First-principles data

According to r2SCAN+rVV10, CuSbTe in C2/m, #12 has an energy above hull of 100 meV/atom, a cohesive energy of 3.12 eV/atom, a states at Fermi level of 0.09 per eV per atom, an unenhanced Sommerfeld coefficient of 0.66 mJ/(mol K²), a density of 6.21 g/cm³ and a formation energy with spin-orbit coupling of 0.032 eV/atom.